Q: What does r²SCAN+rVV10 with HSE06 band edges give for I-4 Cu2ZnSnS4(100) on C2/c Y2MoO6(100)?
A: The valence offset (film less substrate) is 1.66 eV and the conduction offset (film less substrate) is -0.34 eV.

Q: What does r²SCAN+rVV10 with HSE06 band edges give for HfZrO4 (001) (P21) [ferroelectric hafnia (100)] on PtS (101) (P42/mmc)?
A: The valence offset (film less substrate) is -2.46 eV and the conduction offset (film less substrate) is 1.70 eV.

Task: estimate the r²SCAN+rVV10 with HSE06 band edges result for SrGeO3 (10-1) (C2/c) on AlF3 (01-12) (R-3c).
Answer: valence offset (film less substrate) 3.86 eV and conduction offset (film less substrate) -1.62 eV

Q: What does r²SCAN+rVV10 with HSE06 band edges give for SiO2 (101) (P41212) on In6WO12 (0001) (R-3)?
A: The valence offset (film less substrate) is -0.353 eV and the conduction offset (film less substrate) is 3.48 eV.